First-principles data

KAl2Br8 (P-1, #2)
functional: r²SCAN+rVV10
hole effective mass along a direction 13° from [101]: 8.4 m0
hole effective mass along a direction 24° from [10−1]: 8.6 m0
effective hole mass at 8 degrees from the direction perpendicular to the a–c plane: 24 m0

K2Ca2USe6 (C2/m, #12)
functional: r²SCAN+rVV10
hole effective mass along a direction 16° from [101]: 2.1 m0
effective mass of holes in the b direction: 2.1 m0
hole effective mass along a direction 10° from [10−1]: 5.8 m0

C9H11NO5S (P2_1, #4)
functional: r²SCAN+rVV10
hole effective mass along a*: 11 m0
mh* (∥ c): 30 m0
effective mass of holes in the b direction: 33 m0

ZnNpBr6 (P-31m, #162)
functional: r²SCAN+rVV10
hole effective mass in the ab plane: 4.2 m0

Sr2HgSbP (Cmc2_1, #36)
functional: r²SCAN+rVV10
hole mass along the a-axis: 0.18 m0
mh* (∥ c): 1.3 m0
effective mass of holes in the b direction: 2.1 m0

LiScCl4 (P2/m, #10)
functional: r²SCAN+rVV10
m* of holes at 4° from the normal to (001): 1.1 m0
effective mass of holes in the b direction: 3.0 m0
m* of holes at 4° from the a-axis: 6.1 m0

Sr3AcSb2N (Immm, #71)
functional: r²SCAN+rVV10
hole mass along the a-axis: 0.19 m0
effective mass of holes in the b direction: 3.1 m0

C6H10O3N2·H2O (P1)
functional: r²SCAN+rVV10
hole effective mass along a direction 2° from [110]: 1.5 m0
hole effective mass along a direction 10° from [101]: 21 m0
hole effective mass along a direction 22° from [1−1−1]: 28 m0

C5H5NICl (P2_1/m, #11)
functional: r²SCAN+rVV10
m* of holes at 14° from the a-axis: 3.8 m0
effective mass of holes in the b direction: 7.3 m0
m* of holes at 14° from the normal to (001): 19 m0

RbPtPaTe3 (Cmcm, #63)
functional: r²SCAN+rVV10
hole mass along the a-axis: 0.49 m0
mh* (∥ c): 2.7 m0

SrGeO3 (P2_1/c, #14)
functional: DFT-r2SCAN
m* of holes at 5° from the normal to (001): 10 m0
effective mass of holes in the b direction: 11 m0
m* of holes at 5° from the a-axis: 13 m0

CaCr2O4 (Pnma)
functional: r²SCAN+U
effective mass of holes in the b direction: 8.0 m0
hole mass along the a-axis: 13 m0
mh* (∥ c): 16 m0

K3Mn2Br5Cl2 (I4/mmm, #139)
functional: r²SCAN+U+rVV10
hole effective mass in the ab plane: 5.1 m0
mh* (∥ c): 6.7 m0

HgZnTe2 (I-42d)
functional: r²SCAN+rVV10
hole effective mass in the ab plane: 0.49 m0
mh* (∥ c): 0.49 m0

Ag2FeF5 (Immm, #71)
functional: r²SCAN+U
hole mass along the a-axis: 2.2 m0
effective mass of holes in the b direction: 6.3 m0
mh* (∥ c): 25 m0

Ca2SiO3(OH)2 (Pbca)
functional: DFT-r2SCAN
effective mass of holes in the b direction: 3.7 m0
hole mass along the a-axis: 8.5 m0
mh* (∥ c): 21 m0

TlP4N7 (Pmn2_1, #31)
functional: DFT-r2SCAN
hole mass along the a-axis: 0.93 m0
effective mass of holes in the b direction: 1.5 m0
mh* (∥ c): 4.7 m0

MgCm2VO6 (C2/m)
functional: r²SCAN+U
effective mass of holes in the b direction: 2.2 m0
hole eff. mass (2° from c): 4.2 m0

MgZnW2N4 (P-3m1)
functional: DFT-r2SCAN
hole effective mass in the ab plane: 0.41 m0
mh* (∥ c): 0.85 m0

Na2Cr2SnS6 (C2/m)
functional: DFT-r2SCAN
effective mass of holes in the b direction: 1.8 m0
hole mass along the a-axis: 2.0 m0
mh* (⊥ ab plane): 20 m0

Na2CoGeO4 (Pc)
functional: r²SCAN+U
hole eff. mass (4° from c): 7.5 m0
effective mass of holes in the b direction: 11 m0
hole eff. mass (4° from bc-plane normal): 29 m0

Rb2CoF4 (I4/mmm, #139)
functional: r²SCAN+U
hole effective mass in the ab plane: 18 m0

CuZnTi(PO4)3 (R3c, #161)
functional: DFT-r2SCAN
hole effective mass in the ab plane: 2.2 m0
mh* (∥ c): 13 m0

Ba3CeHf2O9 (P-3m1, #164)
functional: DFT-r2SCAN
hole effective mass in the ab plane: 2.2 m0
mh* (∥ c): 1.9 m0

MgSnGe2O6 (C2/c)
functional: DFT-r2SCAN
effective mass of holes in the b direction: 1.7 m0
hole eff. mass (20° from c): 2.1 m0
hole eff. mass (20° from bc-plane normal): 9.3 m0

Ag2MgMnO4 (P2/m, #10)
functional: r²SCAN+U
effective mass of holes in the b direction: 0.55 m0
hole effective mass along a direction 4° from [101]: 1.8 m0
hole effective mass along a direction 8° from [10−1]: 3.6 m0

YSi3N5 (P2_12_12_1, #19)
functional: DFT-r2SCAN
mh* (∥ c): 2.8 m0
effective mass of holes in the b direction: 5.2 m0
hole mass along the a-axis: 16 m0

AgPaVS4 (Imma, #74)
functional: DFT-r2SCAN
effective mass of holes in the b direction: 1.8 m0
mh* (∥ c): 2.1 m0
hole mass along the a-axis: 26 m0

sarcopside-type Mg3(PO4)2
functional: DFT-r2SCAN
hole eff. mass (4° from c): 2.2 m0
hole eff. mass (4° from bc-plane normal): 4.8 m0
effective mass of holes in the b direction: 7.9 m0

Ba4ZrRu3O12 (R-3m)
functional: DFT-r2SCAN
hole effective mass in the ab plane: 9.3 m0
mh* (∥ c): 6.7 m0

PrFe(CN)6·4H2O (Cmcm, #63)
functional: r²SCAN+rVV10
effective mass of holes in the b direction: 3.8 m0
hole mass along the a-axis: 6.7 m0

RaPbTeO6 (P312, #149)
functional: DFT-r2SCAN
hole effective mass in the ab plane: 6.6 m0
mh* (∥ c): 4.6 m0